Calculated properties

We ran r2SCAN+U+rVV10 on FeSb2O3Br2 (P-1) and found that its ΔE$_{hull}$ is 0.0 meV per atom, its mass density is 5.12 g/cm3 and its ΔE$_f$ with SOC is -1.280 eV/atom.

When Ni2SSe2 (R-3m) (at 1.5 GPa) is calculated with DFT (r2SCAN), the near-Fermi-level density of states (DOS, window half-width ≈ 0.2 eV) is 0.603 states/eV per atom.